r2SCAN meta-GGA gives a statistically disordered mixed crystal of Ta2B0.75Co0.25 in I4/mcm, #140 a mean nearest neighbour distances (Ta–B) of 2.50 Å, a mean nearest neighbour distances (Ta–Co) of 2.56 Å, a mean nearest neighbour distances (B–B) of 2.55 Å, a mean nearest neighbour distances (B–Co) of 2.29 Å and a mean nearest neighbour distances (Co–Co) of 2.40 Å. r2SCAN+U predicts that a random alloy of V0.75Ti2.25O5 in P-1 has a mean nearest neighbour distances (V–O) of 2.07 Å and a mean nearest neighbour distances (Ti–O) of 2.02 Å. r2SCAN+rVV10 predicts that a statistically disordered mixed crystal of W0.75Ta0.25S2 in R3m, #160 has a mean nearest neighbour distances (W–S) of 2.41 Å and a mean nearest neighbour distances (Ta–S) of 2.45 Å. r2SCAN meta-GGA predicts that a statistically disordered mixed crystal of Ti0.25Sc0.75B2 in P6/mmm, #191 has a mean nearest neighbour distances (Ti–B) of 2.47 Å and a mean nearest neighbour distances (Sc–B) of 2.50 Å. r2SCAN meta-GGA gives a random alloy of In1.5Lu0.5O3 in Ia-3 a mean nearest neighbour distances (In–O) of 2.20 Å and a mean nearest neighbour distances (Lu–O) of 2.22 Å. r2SCAN+rVV10 gives a statistically disordered mixed crystal of CdSe0.932O0.068 in P6_3mc, #186 a mean nearest neighbour distances (Cd–Se) of 2.64 Å and a mean nearest neighbour distances (Cd–O) of 2.24 Å. r2SCAN meta-GGA predicts that a statistically disordered mixed crystal of AgIn0.5As0.5Se2 in R-3m, #166 has a mean nearest neighbour distances (In–Se) of 2.80 Å and a mean nearest neighbour distances (As–Se) of 2.82 Å. r2SCAN meta-GGA predicts that a statistically disordered mixed crystal of Cu2HgSiSe1.5S2.5 in Pmn2_1, #31 has a mean nearest neighbour distances (Cu–Se) of 2.43 Å, a mean nearest neighbour distances (Cu–S) of 2.30 Å, a mean nearest neighbour distances (Hg–Se) of 2.65 Å, a mean nearest neighbour distances (Hg–S) of 2.60 Å, a mean nearest neighbour distances (Si–Se) of 2.29 Å and a mean nearest neighbour distances (Si–S) of 2.15 Å. r2SCAN+U gives a statistically disordered mixed crystal of Gd0.875Ca0.125TiO3 in Pnma, #62 a mean nearest neighbour distances (Gd–O) of 2.47 Å and a mean nearest neighbour distances (Ca–O) of 2.51 Å. r2SCAN+rVV10 predicts that a statistically disordered mixed crystal of Pb0.733In0.267Te in Fm-3m, #225 has a mean nearest neighbour distances (Pb–Te) of 3.23 Å and a mean nearest neighbour distances (In–Te) of 3.15 Å.